Simulation summary

r2SCAN predicts that AlCaAs in Cmcm has an energy above hull of 82 meV/atom, a cohesive energy of 3.75 eV/atom, a states at Fermi level of 0.06 per eV per atom, an unenhanced Sommerfeld coefficient of 0.39 mJ/(mol K²) and a density of 3.25 g/cm³.
r2SCAN gives ZnAg2LaF8 in P-1 an energy above hull of 111 meV/atom, a cohesive energy of 4.08 eV/atom, a states at Fermi level of 0.56 per eV per atom, an unenhanced Sommerfeld coefficient of 15.8 mJ/(mol K²) and a density of 5.58 g/cm³.
r2SCAN predicts that LiBa3IrO6 in C2/c has a vibrational entropy (50 K) of 26 J/(mol K), a vibrational entropy (100 K) of 87 J/(mol K), a vibrational entropy (200 K) of 199 J/(mol K), a vibrational entropy (298 K) of 285 J/(mol K), a vibrational entropy (600 K) of 460 J/(mol K) and a vibrational entropy (1000 K) of 595 J/(mol K).
r2SCAN+rVV10 predicts that amorphous P15Ge5Te45S35 (remark: a learned potential made the glass; the alloy has partly unmixed) has a vibrational entropy at 300 K of 4.76 k_B per atom and a zero-point energy of 32.8 meV/atom.
PBEsol+DMFT gives Ni3PtGe2 in P4mm an electronic heat capacity coefficient γ of 3.522 mJ/(mol K²).
a learned potential, quasi-harmonic to first order, at constant pressure, without any electrons' part, on a structure that the potential relaxed and DFT didn't gives Cu4Mn13Al11Te32 in P-4 a heat capacity at constant pressure at 300 K by a learned potential of 1422 J/(mol K).
When Rh0.75Ru0.25 (alloy, Fm-3m) is measured, the Sommerfeld coefficient is 4.385 mJ/(mol K²) (low-temperature specific heat). PBEsol+DMFT gives Rh3Ru in P63/mmc an electronic heat capacity coefficient γ of 17.176 mJ/(mol K²).
r2SCAN predicts that amorphous cobalt-tungsten-boron (66 at.% Co, 6 at.% W and 28 at.% B) (remark: a learned potential made the glass) has a vibrational entropy at 300 K of 2.83 k_B per atom and a zero-point energy of 53.5 meV/atom.
r2SCAN predicts that TaUB4 in P6/mmm has an energy above hull of 0.0 meV/atom, a cohesive energy of 7.14 eV/atom, a states at Fermi level of 0.36 per eV per atom, an unenhanced Sommerfeld coefficient of 5.04 mJ/(mol K²), a density of 12.66 g/cm³ and a formation energy with spin-orbit coupling of -0.794 eV/atom.
r2SCAN gives Zn2WTi3 in P4/mmm an energy above hull of 22 meV/atom, a cohesive energy of 4.33 eV/atom, a states at Fermi level of 0.73 per eV per atom, an unenhanced Sommerfeld coefficient of 10.26 mJ/(mol K²), a density of 8.08 g/cm³ and a formation energy with spin-orbit coupling of -0.168 eV/atom.
r2SCAN gives Ti2GaC MAX phase in P63/mmc a specific heat at 300 K of 0.458 J/(g K) and an electrons part of heat capacity of 0.8 J/(mol K).
PBEsol+DMFT gives MnVBaP2 in I-4m2 (biaxial ε∥ = -1.5%, (001) plane) an electronic heat capacity coefficient γ of 31.380 mJ/(mol K²).
PBEsol+DMFT gives In2AgAu2Pd in R3m an electronic heat capacity coefficient γ of 4.926 mJ/(mol K²).
r2SCAN+U gives α-MnMoO4-type VCrO4 an isochoric heat capacity (50 K) of 10.8 J/(mol K), an isochoric heat capacity (100 K) of 37.8 J/(mol K), an isochoric heat capacity (200 K) of 81.6 J/(mol K), an isochoric heat capacity (298 K) of 105.6 J/(mol K), an isochoric heat capacity (600 K) of 134.4 J/(mol K) and an isochoric heat capacity (1000 K) of 143.4 J/(mol K).
r2SCAN gives BaAg2ZnF8 in P-1 a vibrational entropy (50 K) of 42 J/(mol K), a vibrational entropy (100 K) of 121 J/(mol K), a vibrational entropy (200 K) of 259 J/(mol K), a vibrational entropy (298 K) of 361 J/(mol K), a vibrational entropy (600 K) of 557 J/(mol K) and a vibrational entropy (1000 K) of 707 J/(mol K).
r2SCAN+rVV10 predicts that InAgTe2 in P-4m2 has a vibrational entropy (50 K) of 46.8 J/(mol K), a vibrational entropy (100 K) of 94.0 J/(mol K), a vibrational entropy (200 K) of 155.6 J/(mol K), a vibrational entropy (298 K) of 194.0 J/(mol K), a vibrational entropy (600 K) of 262.8 J/(mol K) and a vibrational entropy (1000 K) of 313.6 J/(mol K).